Simulation summary

Task: estimate the r2SCAN result for triclinic Cs$_2$Cm$_2$O$_5$ (P$\bar{1}$, no. 2).
Answer: density 7.12 g/cm³, energy above competing phases 31 meV/atom, cohesive energy 5.00 eV/atom and states at Fermi level 0.49 per eV per atom

Task: estimate the r2SCAN+rVV10 result for monoclinic CaBiO$_2$Cl (P2$_1$/m, no. 11).
Answer: density 5.42 g/cm³, energy above competing phases -55 meV/atom and cohesive energy 4.64 eV/atom

Task: estimate the r2SCAN+rVV10 result for tetragonal Na$_3$Ga$_3$SiSe$_8$ (P4/nbm, no. 125).
Answer: density 4.15 g/cm³ and cohesive energy 3.51 eV/atom

Q: What does r2SCAN give for Rh5Pt2 (I4/mmm)?
A: The density is 15.14 g/cm³, the energy above competing phases is 14 meV/atom, the cohesive energy is 5.52 eV/atom and the states at Fermi level is 1.39 per eV per atom.